* Ti2VAg (P4/mmm, no. 123): r2SCAN interband ε2 (3 eV) 18, interband ε2 (5 eV) 5.3